Computed values

HSE06 gives ordered Hg₀.₇₅Zn₀.₂₅Te in #121 (temperature: 300) a fraction of the scattering of heat-carrying phonons arising from four-phonon (4ph) processes in an HSE06 Boltzmann transport calculation at 300 K of 29.1 % and a κ-weighted median phonon MFP (HSE06, BTE, 300 K) of 61.8 nm.
HSE06 gives the (0 1 0) Zn₃Se₂Te surface in #9 (18.4 Å slab) a surface ionization potential (IP) of 6.04 eV.
r2SCAN+U predicts that CdZnCo2F8 in Cmmm has a volume per atom of 12.5 A^3/atom.
HSEsol predicts that ordered Sr₀.₅Ca₀.₅PbTe₂ in #10 has a calculated band gap of 1.98 eV.
HISS gives Pt₆AuAs in #225 (in the Pt₆AuSb lattice) a lowest q = 0 optical phonon frequency ν_opt (minus sign if imaginary) of -140.2 cm-1.
HSE06 predicts that the (0001) surface of Ca2Ti7O16 in R-3 (ending in 3 O over 3 Ti, from the bulk band edges) has a surface ionization potential (IP) of 8.25 eV.
HSE06 gives the (1 0 1) Sn₂MoO₆ surface in #136 (O-terminated, with Sn, O, O and Mo beneath, from the bulk band edges) a surface ionization potential (IP) of 5.16 eV.
PBEsol gives CoPtGe in #216 a bulk modulus of 198 GPa.
r2SCAN+U predicts that Cu5FeO8 in P-1 has a mass density of 5.40 g/cm³, an E_hull (compound itself excluded from the hull) of 150 meV/atom and a total DOS at the Fermi energy of 0.08 per eV per atom.
PBEsol gives LiScNiSn in #216 (remark: doubtful) an electron effective mass m* of 1.09 m0.
r2SCAN gives Hf₂Ir₆B in #225 a magnetic moment per atom of 0.00 Bohr magnetons per atom.
r2SCAN gives Hf4CoGa in I422 a g(EF) of 0.73 per eV per atom.